r2SCAN with HSE06 band edges run on B1 Cl1 O7 Tm4 (P21/c), O-site N (N_{O}), site 4e at 0.27 0.11 0.96 (remark: 4f levels left out) finished: (0/-) acceptor level above the valence band = 2.43 eV, (0/-) acceptor level below the conduction band = 4.11 eV
r2SCAN with HSE06 band edges run on Os2Si3 (Pbcn), interstitial H finished: (+/0) donor level above the valence band = 1.42 eV, (+/0) donor level below the conduction band = 0.00 eV